Calculated properties

SCAN+rVV10 run on Zn3Ga3Sb2AsS3 [Cm] finished: electron effective mass = 0.12 m_e
r²SCAN run on K4Mg3H10 [I4/mmm] finished: electron effective mass = 0.81 m_e
MS2 run on Ge2SSe [Pmn2_1], +1.6% biaxial strain in the (010) plane, other dimensions held finished: electron effective mass = 0.62 m_e
rVV10 run on C4H8N3O4As [P1], at 2 GPa (remark: doubtful) finished: electron effective mass = 4.17 m_e
r²SCAN run on Ag2B2SeS3 [C2] finished: electron effective mass = 0.39 m_e
optPBE-vdW run on InAlBP3 [Pmn2_1] finished: electron effective mass = 0.38 m_e
rVV10 run on C12H12CrO6 [R3] (remark: doubtful: the result may have an error that comes from the set-up or the analysis) finished: electron effective mass = 4.62 m_e
r2SCAN+rVV10 run on TeO2 [P-1] finished: electron effective mass = 0.77 m_e
r²SCAN run on Th2N2S [P-3m1] finished: electron effective mass = 0.74 m_e
rVV10 run on C50H48N6Se2 [P-1] (remark: doubtful) finished: electron effective mass = 2.43 m_e
r2SCAN+U run on Co2Nb2O7 [C2/m] finished: electron effective mass = 2.30 m_e
r2SCAN+D3(BJ)-ATM run on SrCaTi2N4 [P4mm] (remark: doubtful) finished: electron effective mass = 0.30 m_e
HSEsol run on Sr3AsIBr2 [P4/mmm] finished: electron effective mass = 0.34 m_e
r²SCAN run on Zn3SSeTe [Imm2], +3% uniaxial strain along [010] finished: electron effective mass = 0.14 m_e
r²SCAN run on K2MgBe2Se4 [C2/m] finished: electron effective mass = 0.49 m_e
r2SCAN+rVV10 run on PbAu2Cl8 [I422] finished: electron effective mass = 0.98 m_e
PBEsol run on Zr3TiO8 [Pmm2] (remark: doubtful) finished: electron effective mass = 2.57 m_e
TASK run on C8H6I4 [P-1], at 1.5 GPa (remark: doubtful) finished: electron effective mass = 2.91 m_e
r2SCAN+rVV10 run on SbNS [P21/c] finished: electron effective mass = 0.70 m_e
PBEsol run on Sr3In2O5Se [P4/mmm] finished: electron effective mass = 0.19 m_e
r2SCAN+rVV10 run on Li2CaGeBr6 [C2/c] finished: electron effective mass = 1.40 m_e
HSEsol run on BeZn3S4 [P-43m] finished: electron effective mass = 0.26 m_e
r2SCAN+D3(BJ)-ATM run on ScLu2AlO6 [C2/m] finished: electron effective mass = 0.62 m_e
r2SCAN+U run on NiV3(PO4)6 [P1] finished: electron effective mass = 1.70 m_e